[Boltzmann equation in r2SCAN+U] monoclinic Sr2CuAs2O8 (C2/m) (remark: without scattering by spins): κ_L,max/κ_L,min at 300 K from the r²SCAN+U phonon BTE = 1.24, lowest directional κ_L at 300 K (r2SCAN+U, phonon BTE) = 1.53 W/m·K, average lattice thermal conductivity at 300 K (r2SCAN+U) = 1.75 W/m·K
[Boltzmann equation in r2SCAN+U] monoclinic wolframite-type WCuO4 (P2/c) (remark: without scattering by spins): κ_L,max/κ_L,min at 300 K from the r²SCAN+U phonon BTE = 1.85, lowest directional κ_L at 300 K (r2SCAN+U, phonon BTE) = 5.00 W/m·K, average lattice thermal conductivity at 300 K (r2SCAN+U) = 6.93 W/m·K